Simulation summary

At the vdW-DF-C09 level, Li8Ge (I4/mmm) shows a DOS near E_F (about ±0.2 eV) of 0.342 states/eV per atom, a C11 of 44.44 GPa, a C12 of 3.44 GPa, a C13 of 9.05 GPa, a C33 of 52.14 GPa and a C44 of 15.64 GPa. At the r²SCAN+U level, Sr2TiNbO6 (C2/m) shows an ω_p of 3.43 eV, a v_F,rms of 4.95 ×10⁵ m/s, a ρ·λ of 20.9 ×10⁻¹⁶ Ω m², an ω_p,min of 3.39 eV, a highest plasma frequency ω_p in any direction of 3.46 eV and a resistivity × MFP along the best axis of 20.6 ×10⁻¹⁶ Ω m². At the r²SCAN level, Ca4RhO6 (R-3c) shows a DOS-weighted average phonon frequency ω_av of 311 cm⁻¹, a Debye temperature from the mean lattice vibrational frequency of 596 K, a max. phononic bandgap width of 16 cm⁻¹, a zero-point energy (ZPE) of 57.8 meV/atom and a specific heat c_v at 298 K of 0.623 J/(g K). According to rev-vdW-DF2, POCl3 (Pmn21) (remark: doubtful) has a harmonic mean of the directional hole effective masses of 2.587 m_0. According to r²SCAN, Al3PAsSb (Cm) (at 1.5 GPa) has a longest As–X distance (X = first-shell neighbor) of 2.459 Å and a dilatation ΔV/V of -1.968 %. At the r²SCAN+rVV10 level, FrLiMgSe2 (I-4m2) shows an electron band mass of 0.23 m_0. According to r²SCAN+rVV10, a (001)-oriented surface of NaAlP2S6 (C2) has a surface energy γ of 0.13 J/m2. According to PBEsol, Na2ThP2 (P-3m1) has a Hill shear modulus of 31.28 GPa, an aggregate Young's modulus Y (VRH) of 77.55 GPa, a C11 of 109.2 GPa, a C12 of 33.02 GPa and a C13 of 30.01 GPa. According to r²SCAN, V5CrFe2 (I4/mmm) has a mean Cr spin magnetic moment including the spin polarization it induces of 1.67 μ_B and a mean Fe spin magnetic moment including the spin polarization it induces of 1.94 μ_B. According to r²SCAN+rVV10, CuC3NH4I (P-1) has a m_h at 15° to [100] of 1.9 m_0, a hole effective mass at 13° from the b axis of 4.1 m_0 and a hole mass 5° off the ab-plane normal of 24 m_0. According to r²SCAN+rVV10, P42/mnm MgF2(110) on R3m GeTe(11-20) has a work of separation of 0.243 J/m2, a smallest cross-interface atomic separation of 2.68 Å and a dipole potential step across the interface of 0.144 eV. According to r²SCAN+rVV10, P3221 SiO2(10-10) on R-3m Sr2NBr(10-14) has a smallest cross-interface atomic separation of 1.66 Å.